Computed values

formula  symmetry  theory  remark  result
K7(P6O18)(NO3)·H2O  P1  r²SCAN  -  volume of the unit cell (Z = 1) 556.7 Å³
SrAu2Sn2  I4/mmm  r²SCAN  -  conventional cell volume (10 atoms) 255.8 Å³; volume per atom 25.58 Å³
tetragonal cerium dicarbide  -  revPBE+D3  -  unit cell volume (Z = 2) 86.64 Å³
monoclinic Bi3InS6  P2_1/m, no. 11  r2SCAN+rVV10  -  volume of the conventional unit cell 490.2 Å³; number of atoms in the cell 20
Ag4InBi  F-43m  r²SCAN  -  unit cell volume (24 atoms) 500.9 Å³
KIrO2  R-3m  r²SCAN  -  volume of the unit cell (hexagonal axes) 154.4 Å³; number of atoms in the cell 12
orthorhombic HfZrTa2Sn2  Fmm2, no. 42  optPBE-vdW  -  unit-cell volume 512.8 Å³; number of formula units Z 4
SrHgO2  R-3m  r²SCAN  -  cell volume (hexagonal axes, 12 atoms) 242.5 Å³; volume per atom 20.21 Å³
monoclinic strontium pentafluoroaluminate  P2_1/c, no. 14  r²SCAN  -  volume of the unit cell 707.8 Å³; number of atoms in the cell 56
HgZnSi2As4  I-4  r²SCAN  -  unit cell volume (16 atoms) 363.2 Å³
tetragonal Sr2MgBN3  P4/mmm, no. 123  r²SCAN  -  unit-cell volume (7 atoms) 111.3 Å³; volume per atom 15.90 Å³
cubic palladium monogermanide  P2_13, no. 198  HSE06  -  unit cell volume 125.0 Å³; number of atoms in the cell 8
tetragonal Na2Ba2H3F3  P-4m2, no. 115  PBEsol  -  cell volume V (10 atoms) 148.1 Å³
orthorhombic Ba10InAl10Bi  Pmm2, no. 25  r²SCAN  -  volume of the conventional unit cell 722.7 Å³; number of atoms in the cell 22
monoclinic Ga3AlSe2S2  Cm, no. 8  rev-vdW-DF2  -  cell volume V (16 atoms) 373.1 Å³
NaCl-type lanthanum monosulphide  -  PBEsol  -  unit cell volume (8 atoms) 195.6 Å³; volume per atom 24.45 Å³
tetragonal barium zirconium oxide  I4/mcm, no. 140  rigid-ion Morse (force field)  doubtful  unit cell volume (Z = 4) 295.6 Å³
cubic CdSc2Te4  Fd-3m, no. 227  r2SCAN+rVV10  -  unit cell volume 1771 Å³; number of atoms in the cell 56; volume per atom 31.63 Å³
orthorhombic Ni14RuGe  Amm2, no. 38  r²SCAN  -  unit cell volume (Z = 2) 350.7 Å³
monoclinic Sr2Cu2In2Se3S3  Cm, no. 8  PBEsol  -  unit-cell volume (24 atoms) 517.8 Å³; volume per atom 21.57 Å³
scheelite-type samarium orthoarsenate  -  r²SCAN  -  cell volume V (Z = 4) 294.7 Å³
tetragonal Cd2GeSiN4  I-4, no. 82  PBEsol  -  volume of the conventional unit cell 197.1 Å³; number of atoms in the cell 16
Ti3PtZn2  P-3m1  HSE06  -  unit cell volume (6 atoms) 92.41 Å³; volume per atom 15.40 Å³
tetragonal TiCuSi2  P4/nmm, no. 129  r2SCAN+SOC  -  unit-cell volume (8 atoms) 108.7 Å³
rhombohedral CdZn4S4Te  R3m, no. 160  r2SCAN+rVV10  -  unit cell volume (hexagonal axes) 663.4 Å³; number of formula units Z 3
tetragonal Ag5Al  P4/mmm, no. 123  PET-MAD-S 1.6 (machine-learned potential)  -  cell volume (6 atoms) 101.9 Å³
zircon-type bismuth vanadium tetraoxide  -  HSE06  -  volume of the conventional unit cell (Z = 4) 342.5 Å³; volume per atom 14.27 Å³
orthorhombic InZn  Pmmn, no. 59  HSE06  -  cell volume (Z = 2) 85.79 Å³
Ca4In2Ga2PN3  I4mm  MACE-MPA-0 (machine-learned potential)  -  unit cell volume 464.1 Å³; number of formula units Z 2
rhombohedral Sc2InAlN4  R-3m, no. 166  rMS-RPBEl  -  unit-cell volume (hexagonal axes) 268.4 Å³; number of atoms in the cell 24
KLaSn2O6  Pmm2  PBE  -  unit cell volume 138.9 Å³; number of formula units Z 1; volume per atom 13.89 Å³
Ca6Ge2Se3S5  Cm  HSE06  -  volume of the conventional unit cell (32 atoms) 774.1 Å³; volume per atom 24.19 Å³